Computed values

Compound & Symmetry & Method & Unit cell volume [Å³] & Number of formula units Z \\
\hline
zinc-blende SiGe & F-43m & r2SCAN & 170.4 & 4 \\